When orthorhombic AlTe$_{2}$I (I2$_{1}$2$_{1}$2$_{1}$, No. 24) is calculated with r²SCAN, the volume of the unit cell is 646.1 Å³ and the number of atoms in the cell is 16.

We ran GFN1-xTB (tight binding) on CuAu-ordered GaAlAs$_{2}$ and found that its volume of the conventional unit cell is 91.20 Å³, its number of formula units Z is 1 and its volume per atom is 22.80 Å³.

When KNaTa2O6 (P4/mmm) is calculated with r²SCAN, the volume of the conventional unit cell is 124.9 Å³, the number of formula units Z is 1 and the volume per atom is 12.49 Å³.

When rutile titanium dioxide is calculated with optB86b-vdW, the cell volume (Z = 2) is 63.10 Å³.